Simulation summary

* monoclinic SbAs₃Se₆ (#11): GW (G₀W₀@HSE06) calculated lowest direct bandgap 1.192 eV
* trigonal Ni₃ZnAlSi₅ (#156): r2SCAN meta-GGA net spin moment 0.00 Bohr magnetons per atom
* rhombohedral HgCd₃S₂Se₂ (#160): r2SCAN meta-GGA CBM effective mass 0.07 mₑ
* triclinic Ag(AsF₆)₂ (#2): r²SCAN+rVV10 first-neighbor distance r(As–F) 1.69 Å, first-neighbor distance r(Ag–F) 2.11 Å